Li4SO3H4 (Pm) | MACE-MPA-0 (machine-learned potential) | unit cell volume (Z = 1): 118.9 Å³
CuGeAsSe (Pmn2_1) | DFT-r2SCAN | unit cell volume (Z = 2): 174.0 Å³ | volume per atom: 21.75 Å³
In2NbO3 (P-1) | DFT-r2SCAN | unit cell volume: 1159 Å³ | number of atoms in the cell: 72 | volume per atom: 16.10 Å³
SrCaTi2O6 (I-42m) | rigid-ion Morse (force field) | unit cell volume: 234.1 Å³ | number of formula units Z: 2
CdPoO3 (R3c) | r2SCAN+rVV10 | unit cell volume (hexagonal axes, Z = 6): 438.6 Å³
K2Li2PbO4 (C2/m) | DFT-r2SCAN | unit cell volume: 242.5 Å³ | number of atoms in the cell: 18
Sc2TaB2 (C2/c) | DFT-PBEsol | unit cell volume: 316.3 Å³ | number of formula units Z: 4
Pd3Zn3SnGe (Pm) | DFT-PBEsol | unit cell volume (Z = 1): 121.9 Å³
La6CTe5 (C2/m) | r2SCAN+rVV10 | unit cell volume: 758.2 Å³ | number of atoms in the cell: 24 | volume per atom: 31.59 Å³
ZrCo4Rh (F-43m) | DFT-r2SCAN | unit cell volume (Z = 4): 310.1 Å³
BaZrO3 (R-3c) | DFT (LDA) | unit cell volume (hexagonal axes, 30 atoms): 429.8 Å³ | volume per atom: 14.33 Å³
m-ZrO2 | MS2 | unit cell volume: 141.1 Å³ | number of atoms in the cell: 12
DyAlCO (R-3m) | r2SCAN+rVV10 | unit cell volume (hexagonal axes, Z = 6): 318.2 Å³
Ca2PbCdCl8 (P2/m) | r2SCAN+rVV10 | unit cell volume: 331.0 Å³ | number of atoms in the cell: 12
Ta2WOs (P4/mmm) | DFT-r2SCAN | unit cell volume: 65.32 Å³ | number of formula units Z: 1 | volume per atom: 16.33 Å³
SrCuPS4 (Ama2) | DFT-r2SCAN | unit cell volume: 623.8 Å³ | number of atoms in the cell: 28
hcp Sr | DFT-r2SCAN | unit cell volume (2 atoms): 114.0 Å³ | volume per atom: 56.99 Å³
Zr3Al4C6 (R-3m) | DFT-r2SCAN | unit cell volume (hexagonal axes, 39 atoms): 475.0 Å³
Lu3CO2 (C2/c) | DFT-r2SCAN | unit cell volume (24 atoms): 325.0 Å³
Al4As3Bi (Amm2) | PET-OMAD-S (machine-learned potential) | unit cell volume (Z = 2): 398.7 Å³
Sc5GaN6 (P2/m) | RPBE | unit cell volume (12 atoms): 138.5 Å³ | volume per atom: 11.54 Å³
Ta4NbV2 (P2_1/m) | DFT-PBEsol | unit cell volume (Z = 2): 228.4 Å³ | volume per atom: 16.31 Å³
Hf3ZrN2 (Amm2) | DFT-PBEsol | unit cell volume: 182.4 Å³ | number of formula units Z: 2
ScMgAl2 (P4_2/mmc) | r2SCAN+rVV10 | unit cell volume: 148.3 Å³ | number of atoms in the cell: 8